compound	space group	theory	mass density [g/cm3]	energy above the convex hull of competing phases [meV/atom]	cohesion energy [eV atom⁻¹]
KH3	Cmcm	GGA-PBE	1.19	22	2.00